DFT results

1. Tl3NbSe4 [I-43m, No. 217]: r2SCAN+rVV10 and r2SCAN wavenumber ν̃ of the most intense IR line 63 cm-1, absolute infrared intensity of the most intense band 580 km/mol, sum of IR intensities 1114 km/mol, highest infrared-active longitudinal optical mode frequency 322 cm-1
2. ZnGaAlTe4 [I-4, No. 82]: r2SCAN+rVV10 and r2SCAN wavenumber ν̃ of the most intense IR line 300 cm-1, absolute infrared intensity of the most intense band 536 km/mol, sum of IR intensities 1415 km/mol, highest infrared-active longitudinal optical mode frequency 334 cm-1
3. Cu2MnO5 [P-1]: r2SCAN+U and HSE06 wavenumber ν̃ of the most intense IR line 877 cm-1, absolute infrared intensity of the most intense band 1651 km/mol, sum of IR intensities 5884 km/mol, highest infrared-active longitudinal optical mode frequency 943 cm-1